When Ag9BS6 [P1] is calculated with r²SCAN, the principal EFG component Vzz at the B site is -0.165 ×10²¹ V/m², the η of the EFG at B is 0.85, the size of the B NMR quadrupolar coupling CQ is 0.162 MHz and the frequency of the uppermost B NQR line is 0.090 MHz.

When La4N3F [Cmmm] is calculated with r²SCAN, the principal EFG component Vzz at the F site is -0.42 ×10²¹ V/m² and the η of the EFG at F is 0.34.

We ran r²SCAN on Al2Au4MgLa [R-3m] and found that its principal EFG component Vzz at the La site is -0.28 ×10²¹ V/m², its η of the EFG at La is 0.00, its size of the La NMR quadrupolar coupling CQ is 1.41 MHz, its frequency of the uppermost La NQR line is 0.302 MHz, its principal EFG component Vzz at the Mg site is 0.56 ×10²¹ V/m² and its η of the EFG at Mg is 0.00.

When Nb3Ag2AsS6 [Amm2] is calculated with r²SCAN, the principal EFG component Vzz at the Ag site is 7.17 ×10²¹ V/m², the η of the EFG at Ag is 0.87, the principal EFG component Vzz at the As site is 35.2 ×10²¹ V/m², the η of the EFG at As is 0.17, the size of the As NMR quadrupolar coupling CQ is 265 MHz and the frequency of the uppermost As NQR line is 133 MHz.

We ran r²SCAN on MgNiRh2B [P4/mmm] and found that its principal EFG component Vzz at the Mg site is -0.61 ×10²¹ V/m², its η of the EFG at Mg is 0.00, its size of the Mg NMR quadrupolar coupling CQ is 2.96 MHz, its frequency of the uppermost Mg NQR line is 0.887 MHz, its principal EFG component Vzz at the Ni site is 0.18 ×10²¹ V/m² and its η of the EFG at Ni is 0.00.

When EuMnSbF [P4/nmm] is calculated with r²SCAN, the principal EFG component Vzz at the F site is -0.49 ×10²¹ V/m² and the η of the EFG at F is 0.14.

We ran r2SCAN+U on Co4Cu3LaO12 [Im-3] and found that its principal EFG component Vzz at the La site is 0.52 ×10²¹ V/m², its η of the EFG at La is 0.40, its size of the La NMR quadrupolar coupling CQ is 2.57 MHz, its frequency of the uppermost La NQR line is 0.541 MHz, its principal EFG component Vzz at the Cu site is -14.1 ×10²¹ V/m² and its η of the EFG at Cu is 0.12.

We ran r²SCAN on PaMg2N3 [Immm] and found that its principal EFG component Vzz at the Mg site is -1.00 ×10²¹ V/m², its η of the EFG at Mg is 0.04, its size of the Mg NMR quadrupolar coupling CQ is 4.79 MHz, its frequency of the uppermost Mg NQR line is 1.44 MHz, its principal EFG component Vzz at the Pa site is 22.3 ×10²¹ V/m² and its η of the EFG at Pa is 0.84.